Computed values

In6P2As3Sb in Pmm2 was studied in HSE06, where its theoretical Eg (direct) equals 0.269 eV.
YAu2Al in R-3m was studied in r2SCAN, where its DOS(EF) equals 0.44 per eV per atom.
WTe2(001)/Ag(110), lattice match 2 was studied in r2SCAN+rVV10, where its work of separation (WoS) equals 0.866 J m⁻², its shortest distance across the interface equals 2.76 Å and its ΔΦ (WTe2 relative to Ag) equals 0.296 eV.
Within r2SCAN+rVV10 with HSE06 band edges, S on Se's site in Mg2CdSeS2 in Cmc21 (in the growth that favours it most) (remark: Its formation energy is below zero at every Fermi level, so either the crystal takes up this defect in bulk, or a competing phase that would limit it isn't listed) is found to have a formation energy (EF = Eg/2) of -0.11 eV.
AlSiS3 in P-31m was studied in LDA, where its softest optical mode frequency at q = 0 (negative if unstable) equals 141.4 1/cm.
Within r2SCAN, Nb4SiC3 in P63/mmc is found to have an elastic modulus c11 of 403 GPa, an elastic modulus c12 of 179 GPa, an elastic modulus c13 of 190 GPa, an elastic modulus c33 of 352 GPa and an elastic modulus c44 of 203 GPa.
Within r2SCAN+rVV10, I7PoY3 in P3m1, #156 is found to have a theoretical Eg (direct) of 2.39 eV and a theoretical band gap in the presence of spin-orbit coupling of 1.92 eV.
Within revPBE+D3, MoO7TeZn2 in P2_1, #4 (remark: D3 may have made this false) is found to have a theoretical Eg (direct) of 3.43 eV.
Within r2SCAN with HSE06 band edges, Mo on the Mg site in majindeite (Mg2Mo3O8) (site 2b at 1/3 2/3 0.44) (remark: further charges may be stable) is found to have an unpaired electron number in the q = +3 state of 1, an unpaired electron number in the q = +2 state of 2, an unpaired electron number in the q = +1 state of 3 and an unpaired electron number in the q = 0 state of 2.
Within PBEsol, ordered Zr0.5Ti0.5Fe2 in F-43m, #216 (remark: doubtful) is found to have a softest optical mode frequency at q = 0 (negative if unstable) of 176.9 1/cm.
GeSb in R3m, #160 (on the lattice of SiSb) was studied in r2SCAN, where its theoretical energy band gap equals 0.00 eV.
Within r2SCAN, Fr4O5Tc in I4, #79 is found to have a net magnetic moment μ of 0.10 Bohr magnetons per atom.